Simulation summary

Formula & Space group & Method & Result \\
\hline
CuPt$_3$ & R-3m & r²SCAN & E$_{hull}$ 55 meV/atom; E$_{coh}$ per atom 5.32 eV atom⁻¹; DOS at E$_F$ 1.09 per eV per atom; γ$_{bare}$ 10.32 mJ/(mol K²); theoretical density 18.61 g/cc; E$_{form}$ (SOC) -0.082 eV atom⁻¹ \\
SrCu4Ag & Cmmm & r²SCAN & E$_{hull}$ 33 meV/atom; E$_{coh}$ per atom 3.44 eV atom⁻¹; DOS at E$_F$ 0.41 per eV per atom; γ$_{bare}$ 5.88 mJ/(mol K²); theoretical density 7.41 g/cc \\
Pd$_6$ScY$_5$ & Immm & r²SCAN & E$_{hull}$ 39 meV/atom; E$_{coh}$ per atom 4.98 eV atom⁻¹; DOS at E$_F$ 0.58 per eV per atom; γ$_{bare}$ 16.3 mJ/(mol K²); theoretical density 7.49 g/cc \\
Cu$_3$ZrSc & C2/m & r²SCAN & E$_{hull}$ 94 meV/atom; E$_{coh}$ per atom 4.40 eV atom⁻¹; DOS at E$_F$ 0.46 per eV per atom; γ$_{bare}$ 5.40 mJ/(mol K²); theoretical density 6.73 g/cc \\